DFT results

compound  space group  method  remark  result
rhombohedral BeGeSb2  R3m, #160  MACE-MPA-0 (machine-learned potential)  -  cell volume V (hexagonal axes) 310.7 Å³; number of formula units Z 3
trigonal RuLiF6  P312, #149  MACE-MPA-0 (machine-learned potential)  -  conventional cell volume 104.3 Å³; number of atoms in the cell 8
tetragonal BVO4  I-4, #82  GGA-PBEsol  -  conventional cell volume (12 atoms) 179.9 Å³; volume per atom 14.99 Å³
GaAlSe3  Cmc21  rVV10  -  volume of the conventional unit cell (Z = 4) 476.3 Å³
rhombohedral TiVCN  R3m, #160  GGA-PBEsol  -  cell volume (hexagonal axes) 108.8 Å³; number of formula units Z 3; volume per atom 9.069 Å³
tetragonal BeCaF4  I4_1/a, #88  HSE  -  conventional cell volume (Z = 4) 263.9 Å³
Ca2SiO4  C2/c  SevenNet-l3i5 (machine-learned potential)  -  cell volume V 391.5 Å³; number of atoms in the cell 28
monoclinic VAgF6  C2/m, #12  HSE  -  cell volume (Z = 2) 289.1 Å³
rhombohedral Hf2ZrN4  R3m, #160  PET-OMAD-S (machine-learned potential)  -  volume of the conventional unit cell (hexagonal axes, 42 atoms) 548.5 Å³
rhombohedral Ba3NaSbO6  R-3c, #167  r²SCAN  -  unit cell volume (hexagonal axes) 1095 Å³; number of atoms in the cell 66; volume per atom 16.59 Å³
wurtzite GaSb  P6_3mc, #186  WC  -  unit-cell volume (Z = 2) 114.3 Å³
rhombohedral Mo2V3Hf2  R-3m, #166  HSE  doubtful: this method may have relaxed the cell to another structure than the given one  unit-cell volume (hexagonal axes) 342.7 Å³; number of atoms in the cell 21
monoclinic KBiC2O6  P2_1, #4  rev-vdW-DF2  -  unit cell volume (Z = 2) 267.4 Å³
hexagonal CrCsTe2O6  P6_3mc, #186  PBE+U  -  cell volume V 381.2 Å³; number of formula units Z 2
rhombohedral MgTe  R-3m, #166  r2SCAN+rVV10  -  volume of the conventional unit cell (hexagonal axes, 12 atoms) 397.4 Å³
monoclinic AlCr5  C2/m, #12  HSE  -  volume of the unit cell 139.1 Å³; number of atoms in the cell 12; volume per atom 11.60 Å³